{"formula": "MnLiO4", "sg": "Cmcm, orthorhombic", "xc": "r2SCAN", "1D u_rms(Li) at 0 K [Å]": 0.095, "1D u_rms(Mn) at 0 K [Å]": 0.043, "1D u_rms(O) at 0 K [Å]": 0.068}
{"formula": "Sc2Te3", "sg": "Immm, orthorhombic", "xc": "r2SCAN+rVV10", "1D u_rms(Sc) at 0 K [Å]": 0.050, "1D u_rms(Te) at 0 K [Å]": 0.041}
{"formula": "CoLaB3O7", "sg": "Cmme, orthorhombic", "xc": "r2SCAN+U", "1D u_rms(La) at 0 K [Å]": 0.033, "1D u_rms(Co) at 0 K [Å]": 0.038, "1D u_rms(B) at 0 K [Å]": 0.049, "1D u_rms(O) at 0 K [Å]": 0.049}
{"formula": "β-BiKSe2", "xc": "r2SCAN+rVV10", "1D u_rms(K) at 0 K [Å]": 0.063, "1D u_rms(Bi) at 0 K [Å]": 0.038, "1D u_rms(Se) at 0 K [Å]": 0.046}
{"formula": "CrMn2CuO6", "sg": "P1, triclinic", "xc": "r2SCAN+U", "1D u_rms(Cu) at 0 K [Å]": 0.040, "1D u_rms(Mn) at 0 K [Å]": 0.036, "1D u_rms(Cr) at 0 K [Å]": 0.036, "1D u_rms(O) at 0 K [Å]": 0.052}
{"formula": "FeZnMg14O16", "sg": "P4/mmm, tetragonal", "xc": "r2SCAN+U", "1D u_rms(Mg) at 0 K [Å]": 0.047, "1D u_rms(Zn) at 0 K [Å]": 0.039, "1D u_rms(Fe) at 0 K [Å]": 0.039, "1D u_rms(O) at 0 K [Å]": 0.051}
{"formula": "YO2", "sg": "P-1", "xc": "r2SCAN", "1D u_rms(Y) at 0 K [Å]": 0.035, "1D u_rms(O) at 0 K [Å]": 0.060}
{"formula": "Zn3Cs2S4", "sg": "Ibam, orthorhombic", "xc": "r2SCAN+rVV10", "1D u_rms(Cs) at 0 K [Å]": 0.047, "1D u_rms(Zn) at 0 K [Å]": 0.048, "1D u_rms(S) at 0 K [Å]": 0.054}
{"formula": "MnZnTeO6", "sg": "P-31c, trigonal", "xc": "r2SCAN+U", "1D u_rms(Zn) at 0 K [Å]": 0.045, "1D u_rms(Mn) at 0 K [Å]": 0.035, "1D u_rms(Te) at 0 K [Å]": 0.028, "1D u_rms(O) at 0 K [Å]": 0.052}
{"formula": "PdSiF6", "sg": "R-3, rhombohedral", "xc": "r2SCAN", "1D u_rms(Pd) at 0 K [Å]": 0.037, "1D u_rms(Si) at 0 K [Å]": 0.042, "1D u_rms(F) at 0 K [Å]": 0.060}
{"formula": "CeLi2Br6", "sg": "P-31m, trigonal", "xc": "r2SCAN+rVV10", "1D u_rms(Li) at 0 K [Å]": 0.112, "1D u_rms(Ce) at 0 K [Å]": 0.041, "1D u_rms(Br) at 0 K [Å]": 0.054}
{"formula": "Pd2Gd2O5", "sg": "P42/m, tetragonal", "xc": "r2SCAN", "1D u_rms(Gd) at 0 K [Å]": 0.032, "1D u_rms(Pd) at 0 K [Å]": 0.032, "1D u_rms(O) at 0 K [Å]": 0.054}